- Rb2LiVCl6 (space group C2/m), (31-1) surface, ending in 2 Cl over Rb2LiVCl2, from the bulk band edges: r2SCAN+U VBM depth below vacuum 6.68 eV